- orthorhombic TaAsO4 (Pnna, #52): HSE06 with spin-orbit coupling where it matters, at 300 K conduction-band DOS effective mass from HSE06 1.98 m₀